DFT results

| Crystal | Symmetry | Functional | Net moment per formula unit [μB] |
|---|---|---|---|
| InAu₂Ce | Fm3̄m | DFT (LDA) | 0.42 |
| PbAg₂BaSe₄ | I222 | DFT-r2SCAN | 0.00 |